DFT results

r2SCAN+rVV10 gives C5H7N3OS (P-1) a mean Bader basin volume (C) of 7.4 Å³, a mean Bader basin volume (H) of 5.1 Å³, a mean Bader basin volume (O) of 16.8 Å³, a mean Bader basin volume (N) of 16.2 Å³ and a mean Bader basin volume (S) of 24.1 Å³.

hybrid DFT (HSE06) gives the point defect Cu(Ga) in ordered CuGa0.5Al0.5O2 (P-3m1) (remark: further charges may be stable) a transition level above valence band (0/-1) of 0.56 eV and a transition level below conduction band (0/-1) of 2.33 eV.

r2SCAN+rVV10 predicts that SnGeTe3 (P-31m) (T = 600 K) has a cubic forces at classical thermal displacements percent of harmonic of 29, a four phonon percent of heat carrying phonons scattering of 12 and a tunnelling percent of conductivity of 14.

DFT (r2SCAN) predicts that Mg8InSn4 (Pm-3m) has a colour CIELAB (L*) of 80, a colour CIELAB (a*) of 3, a colour CIELAB (b*) of -8 and a colour CIELAB (C*) of 8.

DFT (r2SCAN) predicts that Ca2Al2Sn2O9 (Pbcn) has an electrons per atom (filled shells, O 2p) of 5.2 and a band centre from the valence band top (filled shells, O 2p) of -1.80 eV.

r2SCAN+rVV10 predicts that AgMnP2Se6 (C2) has a magnetisation of 0.20 T and a spin polarisation at Fermi level of 100 %.

DFT (PBEsol) gives Gd5Fe2B6 (R-3m) a plasma energy (carriers by spin, majority) of 1.9 eV, a states at Fermi level (carriers by spin, majority) of 0.27 per eV per atom, an electron phonon coupling lambda (carriers by spin, majority) of 0.38, a transport electron phonon coupling (carriers by spin, majority) of 0.37, a plasma energy (carriers by spin, minority) of 1.0 eV and an electron phonon coupling lambda (carriers by spin, minority) of 0.13.

DFT (r2SCAN) predicts that Sr(HF2)F (P21/c) has a nearest neighbours (H–F) of 1.12 Å and a nearest neighbours (Sr–F) of 2.39 Å.

r2SCAN+rVV10 gives C16H12ClFO2S (P-1) an electron density of states mass of 6.9 m_e, an effective density of conduction states at 300 K of 4.6e+20 per cm³, a distance to the next conduction band of 0.08 eV, a hole mass of 8.3 m_e, a hole density of states mass of 6.1 m_e and an effective density of valence states at 300 K of 3.8e+20 per cm³.

DFT (r2SCAN) gives Ta2Ni3Zn (P63/mmc) an interband ε2 (3 eV) of 14 and an interband ε2 (5 eV) of 8.0.

DFT-LDA predicts that RbCuC2 (P42/mmc) has an onset of strong absorption (10 per μm) of 2.159 eV, a reflectance at 589 nm of 23.54 %, a refractive index at 589 nm of 2.847, an extinction coefficient at 589 nm of 0.307, a refractive index at 193 nm of 1.640 and an extinction coefficient at 193 nm of 0.517.

r2SCAN+rVV10 gives SrCa4Te5 (I4/mmm) (at 600 K) a frequency below which heat is carried (50%) of 44 cm-1 and a frequency below which heat is carried (90%) of 91 cm-1.

DFT (r2SCAN) predicts that NbV4W (F-43m) (remark: metallic, and in good metals electrons carry most of the heat) has a bulk over shear modulus of 2.63, a longitudinal sound speed of 6.09 km/s, a transverse sound speed of 3.06 km/s, a mean sound speed of 3.43 km/s, a Debye temperature of 419 K and a minimum lattice thermal conductivity of 1.1 W/(m K).

DFT (r2SCAN) predicts that Li2RhIn (F-43m) has a density of 6.258 g/cm³, a mean distance to the nearest neighbour of 2.713 Å, a lattice constant a of 6.264 Å and a mean distance from the Rh site to its 8 nearest neighbours of 2.713 Å.

DFT (r2SCAN) predicts that AgMg4(AsO4)3 (I-42d) has a nearest neighbours (As–O) of 1.69 Å, a nearest neighbours (Mg–O) of 2.03 Å and a nearest neighbours (Ag–O) of 2.38 Å.

DFT (r2SCAN) predicts that TiTaFe2 (P4/mmm) has a site moments (Ti) of -0.67 μB, a site moments (Ta) of -0.38 μB and a site moments (Fe) of 1.41 μB.